First-principles data

Calculations on CuRbAsCl6 [C2, no. 5] with r2SCAN+rVV10 yield a heat of formation of -1.12 eV per atom.